Computed values

r2SCAN meta-GGA predicts that Co₈FeHf₃ (space group R3m) has a ρ × λ (worst axis) of 19.3 ×10⁻¹⁶ Ω m² and a transport spin polarization of 47 %.
r2SCAN meta-GGA gives PuBiYO₂ (space group I4mm) a ρ × λ (worst axis) of 215 ×10⁻¹⁶ Ω m² and a transport spin polarization of -51 %.